Computed values

According to SevenNet-l3i5 (machine-learned potential), Mg4HgZnTe6 (space group P3m1) has a volume of the conventional unit cell of 410.9 Å³ and a number of formula units Z of 1. According to DFT (PBEsol), Sr3PtAl2InSn2 (space group Amm2) has a volume of the conventional unit cell of 452.0 Å³, a number of formula units Z of 2 and a volume per atom of 25.11 Å³. At the DFT (PBEsol) level, B2 ScIr shows a volume of the conventional unit cell (2 atoms) of 32.49 Å³ and a volume per atom of 16.25 Å³. According to r2SCAN meta-GGA, copper cadmium scandium sulfide (CuCdScS$_{3}$) (space group R3m, #160) has a volume of the conventional unit cell (hexagonal axes) of 366.5 Å³, a number of atoms in the cell of 18 and a volume per atom of 20.36 Å³. According to r2SCAN+rVV10, C15H14BrNO4 (space group P1) has a volume of the conventional unit cell (35 atoms) of 328.7 Å³. According to r2SCAN meta-GGA, BaMnTeO6 (space group P312) has a volume of the conventional unit cell of 131.7 Å³ and a number of formula units Z of 1. According to HSEsol, cesium sodium phosphide (Cs$_{2}$NaP$_{7}$) (space group Cm, #8) has a volume of the conventional unit cell (Z = 2) of 579.8 Å³. According to EAM (force field), PtPd4Ag2Au2 (space group Immm) has a volume of the conventional unit cell (18 atoms) of 281.0 Å³. According to DFT (PBE), AuAgHg$_{6}$ intermetallic (space group R$\bar{3}$m, #166) has a volume of the conventional unit cell (hexagonal axes) of 616.0 Å³ and a number of formula units Z of 3. At the r2SCAN+rVV10 level, strontium iridium antimonide (Sr$_{6}$IrSb$_{2}$) (space group P$\bar{6}$2m, #189) shows a volume of the conventional unit cell of 307.7 Å³, a number of formula units Z of 1 and a volume per atom of 34.19 Å³. At the r2SCAN meta-GGA level, Mo$_{4}$Ir$_{3}$Pt intermetallic (space group Fmm2, #42) shows a volume of the conventional unit cell (32 atoms) of 473.8 Å³. At the r2SCAN meta-GGA level, tin oxide (Sn$_{2}$O) (space group R$\bar{3}$m, #166) shows a volume of the conventional unit cell (hexagonal axes) of 286.5 Å³ and a number of atoms in the cell of 9. At the PET-OMAD-S (machine-learned potential) level, MgWPd6 (space group P4/mmm) shows a volume of the conventional unit cell (8 atoms) of 117.9 Å³. At the DFT (PBEsol) level, lutetium ruthenium phosphide (LuRu$_{2}$P$_{2}$) (space group I4/mmm, #139) shows a volume of the conventional unit cell of 149.0 Å³ and a number of atoms in the cell of 10. At the r2SCAN+rVV10 level, ZnMnNCl (space group P3m1) shows a volume of the conventional unit cell (Z = 2) of 130.0 Å³. According to r2SCAN meta-GGA, Pt$_{2}$Co$_{2}$SiGe$_{3}$ (space group Pm, #6) has a volume of the conventional unit cell of 114.1 Å³ and a number of formula units Z of 1. According to DFT (PBEsol), silver zinc fluoride (AgZnF$_{3}$) (space group Pm$\bar{3}$m, #221) has a volume of the conventional unit cell (5 atoms) of 63.44 Å³. At the DFT (PBEsol) level, Li4Cu3 (space group I4/mmm) shows a volume of the conventional unit cell (14 atoms) of 191.0 Å³. At the rev-vdW-DF2 level, BN (space group F-43m) shows a volume of the conventional unit cell of 47.38 Å³ and a number of atoms in the cell of 8. According to PET-OMat-S (machine-learned potential), scandium indium nitride (Sc$_{2}$InN$_{3}$) (space group I4/mmm, #139) has a volume of the conventional unit cell of 144.7 Å³ and a number of formula units Z of 2. According to r2SCAN+D4, CdHg4Zn3S8 (space group P3m1) has a volume of the conventional unit cell of 370.3 Å³ and a number of formula units Z of 1. According to PET-OMat-S (machine-learned potential), YRhAs (space group I41md) has a volume of the conventional unit cell of 243.0 Å³ and a number of atoms in the cell of 12. According to MACE-MPA-0 (machine-learned potential), MnRhCd$_{2}$ intermetallic (space group Fm$\bar{3}$m, #225) has a volume of the conventional unit cell of 276.4 Å³ and a number of atoms in the cell of 16. At the DFT (PBEsol) level, Ca$_{2}$WPN$_{5}$ (space group P2, #3) shows a volume of the conventional unit cell (18 atoms) of 265.9 Å³. At the r2SCAN meta-GGA level, ThPd$_{5}$Cd$_{2}$ intermetallic (space group I4/mmm, #139) shows a volume of the conventional unit cell of 284.0 Å³ and a number of formula units Z of 2. At the HSE06 hybrid DFT level, In$_{2}$AlGaN$_{3}$As (space group Cm, #8) shows a volume of the conventional unit cell of 251.3 Å³ and a number of formula units Z of 2. At the BEEF-vdW level, lead cadmium telluride (Pb$_{3}$CdTe$_{4}$) (space group Pmmm, #47) shows a volume of the conventional unit cell of 279.1 Å³, a number of formula units Z of 1 and a volume per atom of 34.89 Å³. According to DFT (PBEsol), Lu2Co3Ru3B4 (space group Cmmm) has a volume of the conventional unit cell (24 atoms) of 278.1 Å³. According to DFT (PBEsol), HfPb$_{5}$C$_{3}$Ge$_{3}$ (space group P3m1, #156) has a volume of the conventional unit cell of 265.5 Å³ and a number of formula units Z of 1. At the r2SCAN+rVV10 level, magnesium gallium titanium oxide (MgGa$_{2}$TiO$_{6}$) (space group P2/c, #13) shows a volume of the conventional unit cell of 414.8 Å³, a number of atoms in the cell of 40 and a volume per atom of 10.37 Å³. At the r2SCAN+rVV10+SOC level, Pt$_{3}$Se$_{4}$TeS (space group Cm, #8) shows a volume of the conventional unit cell of 388.7 Å³ and a number of formula units Z of 2. According to MACE-MPA-0 (machine-learned potential), CoAg (space group R-3m) has a volume of the conventional unit cell (hexagonal axes, 6 atoms) of 87.85 Å³.